Simulation summary

Within r²SCAN, sodium pyrosilicate (Na6Si2O7) (space group P1) is found to have a net magnetisation of 0.00 μB per formula unit.